cesium lead bromide (CsPbBr3) (Cmcm, #63), (100) surface, slab thickness = 8.9 Å by PBEsol -> E_vac − E_CBM 2.99 eV
barium tantalum oxide (Ba2Ta2O7) (C2/m, #12), (110) surface, slab thickness = 12.4 Å by HSE06 -> E_vac − E_CBM 1.68 eV
hafnium zirconium oxide (HfZrO4) (I4_1/a, #88), (114) surface, terminated by 4 O, with HfZr beneath, from the bulk band edges by r²SCAN -> E_vac − E_CBM 3.40 eV
zinc indium gallium oxide (Zn2InGaO5) (P6_3/mmc, #194), (11-20) surface, Zn2InGaO5-terminated, with Zn2InGaO5 beneath, from the bulk band edges by HSE06 -> E_vac − E_CBM 4.01 eV